PBEsol predicts that CaMg₂PAs (space group P3m1, trigonal) has a molar heat capacity at constant pressure and 300 K of 115.65 J/(mol K), a standard entropy at 298.15 K of 140.30 J/(mol K) and a static refractive index n(0) averaged over directions of 2.939.
r2SCAN gives MgRu₂Al₂ (space group P4/mbm, tetragonal) a ΔE_hull of 82 meV atom⁻¹, a crystal binding energy relative to isolated atoms of 4.79 eV per atom, an electronic DOS g(EF) of 0.30 per eV per atom, a γ_band of 3.60 mJ/(mol K²) and a mass density of 6.39 g/cm3.
PBEsol+DMFT predicts that ScNi2Al2 (space group P4/nmm) has an electronic specific heat coefficient of 7.430 mJ/(mol K²).
r2SCAN predicts that Ti₁₂CoIn₃ (space group P4/mmm, tetragonal) has a ΔE_hull of 52 meV atom⁻¹, a crystal binding energy relative to isolated atoms of 4.41 eV per atom, an electronic DOS g(EF) of 0.74 per eV per atom, a γ_band of 27.8 mJ/(mol K²) and a mass density of 5.67 g/cm3.
r2SCAN gives LiMgPd2In2 (space group P-3m1) a ΔE_hull of 0.0 meV atom⁻¹, a crystal binding energy relative to isolated atoms of 3.32 eV per atom, an electronic DOS g(EF) of 0.25 per eV per atom, a γ_band of 3.48 mJ/(mol K²) and a mass density of 7.70 g/cm3.
r2SCAN+rVV10 gives Cs₂Pt₃Se₄ (space group Fmmm, orthorhombic) a vibrational entropy S_vib at T = 50 K of 79.2 J/(mol K), a vibrational entropy S_vib at T = 100 K of 173.7 J/(mol K), a vibrational entropy S_vib at T = 200 K of 306.0 J/(mol K), a vibrational entropy S_vib at T = 298 K of 390.6 J/(mol K), a vibrational entropy S_vib at T = 600 K of 544.5 J/(mol K) and a vibrational entropy S_vib at T = 1000 K of 657.9 J/(mol K).
PBEsol+DMFT predicts that Ti₂CuPd₅ (space group I4/mmm, tetragonal) (under biaxial strain of -3.6% in the (001) plane) has an electronic specific heat coefficient of 39.368 mJ/(mol K²).
r2SCAN+rVV10 gives 3R-NbS₂ a vibrational entropy S_vib at T = 50 K of 4.8 J/(mol K), a vibrational entropy S_vib at T = 100 K of 17.7 J/(mol K), a vibrational entropy S_vib at T = 200 K of 48.3 J/(mol K), a vibrational entropy S_vib at T = 298 K of 72.9 J/(mol K), a vibrational entropy S_vib at T = 600 K of 121.5 J/(mol K) and a vibrational entropy S_vib at T = 1000 K of 159.0 J/(mol K). As measured, NbS2 (phase not stated) has a standard entropy of 71 J/(mol K) (298.15 K).